{"formula": "ErFeB4", "sg": "#55", "xc": "r²SCAN", "energy above hull (E_hull) [meV/atom]": 0.0, "electronic DOS g(EF) [per eV per atom]": 0.19, "bare Sommerfeld coefficient [mJ/(mol K²)]": 2.70, "calculated density [g/cm³]": 7.88, "total magnetic moment μ_tot excluding 4f electrons [μB per formula unit]": 0.00}
{"formula": "SrPd3Pt2", "sg": "#191", "xc": "r²SCAN", "energy above hull (E_hull) [meV/atom]": 78, "cohesive energy of the solid [eV/atom]": 4.67, "electronic DOS g(EF) [per eV per atom]": 0.81, "bare Sommerfeld coefficient [mJ/(mol K²)]": 11.40, "calculated density [g/cm³]": 11.81, "DFT+SOC formation energy [eV/atom]": -0.412}
{"formula": "HgSn4Se8", "sg": "#166", "xc": "r2SCAN+rVV10", "energy above hull (E_hull) [meV/atom]": 28, "cohesive energy of the solid [eV/atom]": 3.18, "electronic DOS g(EF) [per eV per atom]": 0.24, "bare Sommerfeld coefficient [mJ/(mol K²)]": 7.4, "calculated density [g/cm³]": 6.26, "DFT+SOC formation energy [eV/atom]": -0.387}
{"formula": "NiPt3Al2", "sg": "#65", "xc": "r²SCAN", "energy above hull (E_hull) [meV/atom]": 2, "cohesive energy of the solid [eV/atom]": 5.66, "electronic DOS g(EF) [per eV per atom]": 0.38, "bare Sommerfeld coefficient [mJ/(mol K²)]": 5.34, "calculated density [g/cm³]": 14.06, "DFT+SOC formation energy [eV/atom]": -0.820}
{"formula": "Hf5Ru4Pd", "sg": "P4/mmm", "xc": "r²SCAN", "energy above hull (E_hull) [meV/atom]": 32, "cohesive energy of the solid [eV/atom]": 6.91, "electronic DOS g(EF) [per eV per atom]": 0.47, "bare Sommerfeld coefficient [mJ/(mol K²)]": 11.0, "calculated density [g/cm³]": 13.59, "DFT+SOC formation energy [eV/atom]": -0.805}
{"formula": "Ca2Rh2O7", "sg": "#227", "xc": "r²SCAN", "energy above hull (E_hull) [meV/atom]": 52, "cohesive energy of the solid [eV/atom]": 4.87, "electronic DOS g(EF) [per eV per atom]": 0.47, "bare Sommerfeld coefficient [mJ/(mol K²)]": 12.2, "calculated density [g/cm³]": 5.02}
{"formula": "La4Co3O10", "sg": "#14", "xc": "r2SCAN+U", "energy above hull (E_hull) [meV/atom]": 0.0, "electronic DOS g(EF) [per eV per atom]": 0.07, "bare Sommerfeld coefficient [mJ/(mol K²)]": 2.9, "calculated density [g/cm³]": 7.04}
{"formula": "HfNbMn4", "sg": "#164", "xc": "r²SCAN", "energy above hull (E_hull) [meV/atom]": 4, "cohesive energy of the solid [eV/atom]": 4.40, "electronic DOS g(EF) [per eV per atom]": 0.67, "bare Sommerfeld coefficient [mJ/(mol K²)]": 9.54, "calculated density [g/cm³]": 8.91, "DFT+SOC formation energy [eV/atom]": -0.122}
{"formula": "GaCr3VTe8", "sg": "#160", "xc": "r2SCAN+rVV10", "energy above hull (E_hull) [meV/atom]": 20, "cohesive energy of the solid [eV/atom]": 3.46, "electronic DOS g(EF) [per eV per atom]": 0.15, "bare Sommerfeld coefficient [mJ/(mol K²)]": 4.4, "calculated density [g/cm³]": 6.20, "DFT+SOC formation energy [eV/atom]": -0.440}
{"formula": "CaNiPdP2", "sg": "#119", "xc": "r²SCAN", "energy above hull (E_hull) [meV/atom]": 49, "cohesive energy of the solid [eV/atom]": 4.40, "electronic DOS g(EF) [per eV per atom]": 0.41, "bare Sommerfeld coefficient [mJ/(mol K²)]": 4.85, "calculated density [g/cm³]": 5.75}
{"formula": "BaPd3As", "sg": "P4/nmm", "xc": "r²SCAN", "energy above hull (E_hull) [meV/atom]": 30, "cohesive energy of the solid [eV/atom]": 4.18, "electronic DOS g(EF) [per eV per atom]": 0.53, "bare Sommerfeld coefficient [mJ/(mol K²)]": 6.30, "calculated density [g/cm³]": 8.50}
{"formula": "LaAu2Ge2", "sg": "#139", "xc": "r²SCAN", "energy above hull (E_hull) [meV/atom]": 0.0, "cohesive energy of the solid [eV/atom]": 4.35, "electronic DOS g(EF) [per eV per atom]": 0.27, "bare Sommerfeld coefficient [mJ/(mol K²)]": 3.20, "calculated density [g/cm³]": 10.75, "DFT+SOC formation energy [eV/atom]": -0.655}